First-principles data

We ran r2SCAN+rVV10 on AgCuS (Cmcm) and found that its electron density-of-states effective mass is 1.181 m0, its minimum directional electron effective mass is 0.44 m0, its maximum directional electron effective mass is 0.605 m0, its energy separation to the next conduction band at the CBM is 3.29 eV, its DOS effective mass m_d* for holes is 0.752 m0 and its smallest principal effective mass of holes is 0.239 m0.